## orthorhombic Ir2S3 [No. 60]
MACE-MPA-0 (a learned potential that was trained on PBE), at its own relaxed structure and not DFT's results
cell volume (Z = 4): 327.2 Å³